Calculated properties

Within Meep, on r2SCAN+rVV10 with the gap of HSE06, Sc2GeO5 in C2/c is found to have a wire grid polarizer contrast ratio at 193 nm of 3.7 dB and a wire grid polarizer transmission (193 nm) of 72 %.